{"formula": "CuAu₅Al₄", "sg": "Immm", "xc": "r²SCAN", "cell volume per atom [Å³ per atom]": 16.7}